DFT results

Q: What does EAM (force field) give for Ti6Mo2Al3Co [Cmmm]?
A: The volume of the unit cell is 405.2 Å³ and the number of atoms in the cell is 24.

Q: What does HSE06 give for In2GaAl2N5 [F222]?
A: The volume of the conventional unit cell is 498.0 Å³ and the number of formula units Z is 4.

Q: What does r2SCAN give for Ca3Ir2As3 [Cmcm]?
A: The cell volume V is 664.6 Å³ and the number of atoms in the cell is 32.

Task: estimate the r²SCAN+rVV10 result for Sr8Pd [Fm-3m].
Answer: unit cell volume 1803 Å³ and number of atoms in the cell 36

Task: estimate the r2SCAN result for Na2AgBiS4 [I-4].
Answer: volume of the conventional unit cell 442.2 Å³ and number of formula units Z 2

Task: estimate the r²SCAN+rVV10 result for Sr5Ta6O20 [Cm].
Answer: unit cell volume 855.6 Å³ and number of formula units Z 2

Q: What does MACE-MPA-0 (machine-learned potential) give for MgZnO2 [Ima2]?
A: The cell volume (32 atoms) is 393.0 Å³.

Q: What does r²SCAN+rVV10 give for TiO(CO3) [P212121]?
A: The cell volume (Z = 4) is 270.0 Å³.

Task: estimate the r2SCAN result for Pd2Ni3GeSi3 [Amm2].
Answer: cell volume (Z = 2) 232.7 Å³

Task: estimate the MACE-MPA-0 (machine-learned potential) result for GeSn3O8 [P-4m2].
Answer: cell volume V 331.9 Å³ and number of formula units Z 1

Q: What does r2SCAN give for V8Al4CN3 [P-3m1]?
A: The unit cell volume is 186.6 Å³ and the number of atoms in the cell is 16.

Task: estimate the PBEsol result for SrCa [P4/mmm].
Answer: volume of the conventional unit cell 92.08 Å³ and number of formula units Z 1

Q: What does PBE+D3(BJ) give for Ga2TeSe [R3m]?
A: The volume of the unit cell (hexagonal axes) is 324.1 Å³ and the number of formula units Z is 3.

Task: estimate the PBEsol result for Al2BP3 [Imm2].
Answer: unit-cell volume (Z = 2) 205.7 Å³ and volume per atom 17.14 Å³

Task: estimate the SevenNet-l3i5 (machine-learned potential) result for Mg4SnS3Te2 [I4mm].
Answer: volume of the unit cell (Z = 2) 459.8 Å³ and volume per atom 22.99 Å³

Task: estimate the r2SCAN result for Pb16MnZr15O48 [P1].
Answer: unit cell volume 1146 Å³ and number of formula units Z 1